Simulation summary

1. Pd7BiTe2 in I4/mmm: DFT-r2SCAN energy above the convex hull 55 meV per atom, crystal binding energy relative to isolated atoms 3.80 eV/atom, density of states at the Fermi level 0.43 per eV per atom, unrenormalized Sommerfeld coefficient γ0 10.1 mJ/(mol K²), crystal density 10.6 g/cm³, heat of formation with spin-orbit effects included -0.216 eV/atom
2. (100)-oriented D022 VPd3 surface in I4/mmm, 7.6 Å thick film: PBEsol+DMFT (remark: not the ground state) electronic specific-heat coefficient γ 29.544 mJ/(mol K²)
3. VCuSn2 in P4/nmm: DFT-r2SCAN energy above the convex hull 178 meV per atom, crystal binding energy relative to isolated atoms 3.66 eV/atom, density of states at the Fermi level 0.46 per eV per atom, unrenormalized Sommerfeld coefficient γ0 4.40 mJ/(mol K²), crystal density 7.84 g/cm³, heat of formation with spin-orbit effects included 0.115 eV/atom
4. MgMo2O7 in P21/c: DFT-r2SCAN phonon entropy Sph(50 K) 23 J/(mol K), phonon entropy Sph(100 K) 67 J/(mol K), phonon entropy Sph(200 K) 149 J/(mol K), phonon entropy Sph(298 K) 216 J/(mol K), phonon entropy Sph(600 K) 359 J/(mol K), phonon entropy Sph(1000 K) 478 J/(mol K)
5. CaAuZn5 in Pnma: DFT-r2SCAN energy above the convex hull 11 meV per atom, crystal binding energy relative to isolated atoms 2.18 eV/atom, density of states at the Fermi level 0.16 per eV per atom, unrenormalized Sommerfeld coefficient γ0 2.66 mJ/(mol K²), crystal density 8.16 g/cm³, heat of formation with spin-orbit effects included -0.349 eV/atom
6. MnCr2Te4 in Fd-3m: r²SCAN+rVV10 energy above the convex hull 0.0 meV per atom, crystal binding energy relative to isolated atoms 3.49 eV/atom, density of states at the Fermi level 0.07 per eV per atom, unrenormalized Sommerfeld coefficient γ0 1.19 mJ/(mol K²), crystal density 5.90 g/cm³, heat of formation with spin-orbit effects included -0.486 eV/atom
7. SrBiPtO6 in P312: DFT-r2SCAN energy above the convex hull 53 meV per atom, crystal binding energy relative to isolated atoms 4.30 eV/atom, density of states at the Fermi level 0.43 per eV per atom, unrenormalized Sommerfeld coefficient γ0 9.18 mJ/(mol K²), crystal density 7.20 g/cm³, heat of formation with spin-orbit effects included -1.290 eV/atom
8. Ag3Hg2AsI4 in I-4m2, temperature: 600: PET-MAD, anharmonic (SCPH), on a structure that the potential relaxed and DFT didn't F_vib(600 K, SCPH, MLIP) -288.8 meV per atom, MLP-based SCPH phonon entropy Sph at 600 K 714 J/(mol K), MLIP-based SCPH anharmonicity σ at T = 600 K excluding zero-point fluctuations 0.53
9. NiAl3 with 1 of 8 Ni atoms replaced by Au and 7 of 24 Al atoms by Ga: DFT-r2SCAN (remark: it fails the test of stability) excess volume relative to the pure elements -4.49 %, enthalpy of formation from the elements -0.3378 eV/atom, E_hull (compound itself excluded from the hull) 0.0628 eV/atom
10. Y3PdLi2 in P4/mmm: PBEsol+DMFT electronic specific-heat coefficient γ 13.464 mJ/(mol K²)
11. V4Re in R-3m: DFT-r2SCAN energy above the convex hull 0.0 meV per atom, crystal binding energy relative to isolated atoms 5.51 eV/atom, density of states at the Fermi level 1.12 per eV per atom, unrenormalized Sommerfeld coefficient γ0 13.25 mJ/(mol K²), crystal density 9.64 g/cm³, heat of formation with spin-orbit effects included -0.252 eV/atom
12. Ag2Au9Sn in P4/mmm: DFT-r2SCAN energy above the convex hull 36 meV per atom, crystal binding energy relative to isolated atoms 3.34 eV/atom, density of states at the Fermi level 0.33 per eV per atom, unrenormalized Sommerfeld coefficient γ0 9.4 mJ/(mol K²), crystal density 16.24 g/cm³, heat of formation with spin-orbit effects included -0.020 eV/atom
13. Co3GaAl2 in P4/mmm, (110) surface, 4.0 Å film: PBEsol+DMFT electronic specific-heat coefficient γ 56.142 mJ/(mol K²)
14. Ba4Ir2CuZn in P-6m2: r²SCAN+rVV10 energy above the convex hull 16 meV per atom, crystal binding energy relative to isolated atoms 3.95 eV/atom, density of states at the Fermi level 0.72 per eV per atom, unrenormalized Sommerfeld coefficient γ0 13.52 mJ/(mol K²), crystal density 6.26 g/cm³, heat of formation with spin-orbit effects included -0.195 eV/atom
15. YNi4Rh in Cmmm: DFT-r2SCAN energy above the convex hull 10 meV per atom, crystal binding energy relative to isolated atoms 5.03 eV/atom, density of states at the Fermi level 0.84 per eV per atom, unrenormalized Sommerfeld coefficient γ0 11.94 mJ/(mol K²), crystal density 8.46 g/cm³
16. Mo3Ag in Cmmm: PET-OMAD-S (machine-learned potential) frequency of the lowest Γ-point optical mode (negative values denote imaginary frequencies) 22.12 cm^-1, direction-averaged CLTE at 300 K 8.099 ppm/°C, Grüneisen γ(300 K) 2.056, heat capacity at constant pressure (300 K) 95.64 J/(mol K), entropy at 298.15 K 132.16 J/(mol K)
17. RaF2 in Fm-3m: DFT-r2SCAN phonon entropy Sph(50 K) 13.5 J/(mol K), phonon entropy Sph(100 K) 37.5 J/(mol K), phonon entropy Sph(200 K) 77.7 J/(mol K), phonon entropy Sph(298 K) 105.0 J/(mol K), phonon entropy Sph(600 K) 155.4 J/(mol K), phonon entropy Sph(1000 K) 193.5 J/(mol K)
18. Rb2VI5Br in Fmm2: r²SCAN+U+rVV10 energy above the convex hull 68 meV per atom, density of states at the Fermi level 0.40 per eV per atom, unrenormalized Sommerfeld coefficient γ0 8.46 mJ/(mol K²), crystal density 4.60 g/cm³, heat of formation with spin-orbit effects included -1.046 eV/atom
19. Bi3AsTe6 in R3m: r²SCAN+rVV10, harmonic, at constant volume r2SCAN harmonic phonon heat capacity at 298 K 245 J/(mol K)
20. LaCo6Si6 in P6/mmm: DFT-r2SCAN energy above the convex hull 259 meV per atom, crystal binding energy relative to isolated atoms 4.93 eV/atom, density of states at the Fermi level 0.34 per eV per atom, unrenormalized Sommerfeld coefficient γ0 10.3 mJ/(mol K²), crystal density 6.71 g/cm³
21. La2PtGe in Amm2: a learned potential, harmonic, at constant volume, without any electrons' part, on a structure that the potential relaxed and DFT didn't lattice specific heat Cv at 298 K (harmonic phonons, ML potential) 97.6 J/(mol K)
22. Y4As3S in I4/mmm: DFT-r2SCAN energy above the convex hull 0.0 meV per atom, crystal binding energy relative to isolated atoms 5.48 eV/atom, density of states at the Fermi level 0.21 per eV per atom, unrenormalized Sommerfeld coefficient γ0 3.92 mJ/(mol K²), crystal density 5.34 g/cm³
23. BaMnS2 in Cmcm: r²SCAN+rVV10 phonon entropy Sph(50 K) 18.4 J/(mol K), phonon entropy Sph(100 K) 51.6 J/(mol K), phonon entropy Sph(200 K) 104.0 J/(mol K), phonon entropy Sph(298 K) 140.0 J/(mol K), phonon entropy Sph(600 K) 207.2 J/(mol K), phonon entropy Sph(1000 K) 257.6 J/(mol K)
24. NiAs-type CoSb in P6_3/mmc: DFT-PBEsol entropy at 298.15 K 66.02 J/(mol K) [experimental value: standard entropy 70.7 J/(mol K) (hexagonal, 298 K)]